monoclinic HO5Rb5Si [C2/m, no. 12], holes in the valence band / r2SCAN + SOC (remark: The holes are so heavy that they may hop rather than move in bands, which the calculation assumes) / maximum PF/τ at 300 K 4.0 ×10¹⁰ W/(m K² s) / maximum PF/τ at 600 K 3.5 ×10¹⁰ W/(m K² s) / maximum PF/τ at 900 K 2.8 ×10¹⁰ W/(m K² s)
tetragonal Cu2LaO2S2Y [P4mm, no. 99], free carriers (electrons) / r2SCAN + SOC / thermopower at 300 K for a doping level of 1e+18 cm⁻³ -392 uV/K / thermopower at 300 K for a doping level of 1e+19 cm⁻³ -205 uV/K / thermopower at 300 K for a doping level of 1e+20 cm⁻³ -94 uV/K / thermopower at 300 K for a doping level of 1e+21 cm⁻³ -30 uV/K
PtRh4Ti5 [P4/mmm] / LDA / volume 14 Å³/atom
tetragonal lanthanum platinum gold germanide (La2Pt3AuGe4) [P-4m2, no. 115] / r2SCAN / N(EF) 0.45 per eV per atom